DFT results

formula & space group & method & result \\
\hline
triclinic C$_{10}$H$_{20}$CaN$_2$O$_8$S$_2$ & P$\bar{1}$ & r2SCAN+rVV10 & in-plane electron mass 6.3 m_e; electron density-of-states effective mass 9.0 m_e; N$_C$ (300 K) 6.8e+20 per cm³; CB1–CB2 separation 0.03 eV; effective hole mass 29 m_e; in-plane hole effective mass m*$_h$,∥ 44 m_e \\
triclinic C$_{10}$H$_{14}$MnO$_9$ & P$\bar{1}$ & r2SCAN+rVV10 & in-plane electron mass 19 m_e; electron density-of-states effective mass 4.6 m_e; N$_C$ (300 K) 2.5e+20 per cm³; separation between the lowest conduction band and the next one of the same spin 0.03 eV; hole density-of-states effective mass 13 m_e; valence-band effective DOS at 300 K 1.2e+21 per cm³ \\
monoclinic PtGe$_2$Te$_2$Se$_2$ & C2/m & r2SCAN+rVV10 & in-plane electron mass 0.11 m_e; electron density-of-states effective mass 0.12 m_e; N$_C$ (300 K) 1e+18 per cm³; CB1–CB2 separation 1.29 eV; effective hole mass 0.39 m_e; in-plane hole effective mass m*$_h$,∥ 0.34 m_e \\
orthorhombic CrOCl & Pmmn & r2SCAN+U+rVV10 & in-plane electron mass 1.4 m_e; electron density-of-states effective mass 2.2 m_e; N$_C$ (300 K) 8.2e+19 per cm³; separation between the lowest conduction band and the next one of the same spin 0.16 eV; energy distance to the bottom of the conduction band of opposite spin 0.96 eV; effective hole mass 1.2 m_e \\
triclinic KScGe$_2$Br$_8$ & P$\bar{1}$ & r2SCAN+rVV10 & in-plane electron mass 1.3 m_e; electron density-of-states effective mass 3.3 m_e; N$_C$ (300 K) 1.5e+20 per cm³; CB1–CB2 separation 0.10 eV; effective hole mass 3.1 m_e; in-plane hole effective mass m*$_h$,∥ 3.1 m_e \\
monoclinic CdPSe$_2$S & C2/m & r2SCAN+rVV10 & in-plane electron mass 0.20 m_e; electron density-of-states effective mass 0.31 m_e; N$_C$ (300 K) 4.2e+18 per cm³; CB1–CB2 separation 1.04 eV; effective hole mass 0.79 m_e; in-plane hole effective mass m*$_h$,∥ 0.62 m_e \\
PoS & P1 & r2SCAN+rVV10 & in-plane electron mass 0.49 m_e; electron density-of-states effective mass 0.48 m_e; N$_C$ (300 K) 8.3e+18 per cm³; CB1–CB2 separation 0.41 eV; effective hole mass 0.31 m_e; in-plane hole effective mass m*$_h$,∥ 0.23 m_e \\
monoclinic C$_{12}$H$_{12}$CdI$_2$N$_2$ & C2/c & r2SCAN+rVV10 & in-plane electron mass 0.74 m_e; electron density-of-states effective mass 2.0 m_e; N$_C$ (300 K) 7.1e+19 per cm³; CB1–CB2 separation 0.06 eV; effective hole mass 2.2 m_e; in-plane hole effective mass m*$_h$,∥ 1.5 m_e \\
monoclinic ZnBrF & P2$_1$/c & r2SCAN+rVV10 & in-plane electron mass 0.42 m_e; electron density-of-states effective mass 0.41 m_e; N$_C$ (300 K) 6.6e+18 per cm³; CB1–CB2 separation 2.00 eV; effective hole mass 4.3 m_e; in-plane hole effective mass m*$_h$,∥ 3.9 m_e \\
triclinic C$_8$H$_{16}$N$_2$O$_{12}$Se$_2$V$_2$ & P$\bar{1}$ & r2SCAN+rVV10 & in-plane electron mass 47 m_e; electron density-of-states effective mass 18 m_e; N$_C$ (300 K) 2e+21 per cm³; separation between the lowest conduction band and the next one of the same spin 0.00 eV; hole density-of-states effective mass 18 m_e; valence-band effective DOS at 300 K 1.9e+21 per cm³ \\
monoclinic CdSb$_2$F$_8$ & C2/m & r2SCAN+rVV10 & in-plane electron mass 1.1 m_e; electron density-of-states effective mass 2.6 m_e; N$_C$ (300 K) 1e+20 per cm³; CB1–CB2 separation 1.25 eV; effective hole mass 2.9 m_e; in-plane hole effective mass m*$_h$,∥ 2.4 m_e \\
triclinic AgAu$_2$F$_{12}$ & P$\bar{1}$ & r2SCAN+rVV10 & in-plane electron mass 48 m_e; electron density-of-states effective mass 19 m_e; N$_C$ (300 K) 2.1e+21 per cm³; separation between the lowest conduction band and the next one of the same spin 1.39 eV; effective hole mass 15 m_e; in-plane hole effective mass m*$_h$,∥ 15 m_e \\
monoclinic C$_{10}$H$_8$AgClN$_2$ & C2/c & r2SCAN+rVV10 & in-plane electron mass 8.1 m_e; electron density-of-states effective mass 10 m_e; N$_C$ (300 K) 8.5e+20 per cm³; CB1–CB2 separation 0.00 eV; effective hole mass 2.2 m_e; in-plane hole effective mass m*$_h$,∥ 1.5 m_e \\
orthorhombic KTl$_2$VO$_4$ & Pmn2$_1$ & r2SCAN+rVV10 & in-plane electron mass 0.68 m_e; electron density-of-states effective mass 1.5 m_e; N$_C$ (300 K) 4.4e+19 per cm³; CB1–CB2 separation 0.40 eV; effective hole mass 1.7 m_e; in-plane hole effective mass m*$_h$,∥ 1.2 m_e \\
monoclinic SnSe$_5$ & C2/m & r2SCAN+rVV10 & in-plane electron mass 0.27 m_e; electron density-of-states effective mass 0.51 m_e; N$_C$ (300 K) 9e+18 per cm³; CB1–CB2 separation 1.25 eV; effective hole mass 0.57 m_e; in-plane hole effective mass m*$_h$,∥ 0.50 m_e \\
triclinic Ga$_2$Br$_2$Cl & P$\bar{1}$ & r2SCAN+rVV10 & in-plane electron mass 0.88 m_e; electron density-of-states effective mass 0.96 m_e; N$_C$ (300 K) 2.4e+19 per cm³; CB1–CB2 separation 1.24 eV; effective hole mass 0.76 m_e; in-plane hole effective mass m*$_h$,∥ 0.96 m_e \\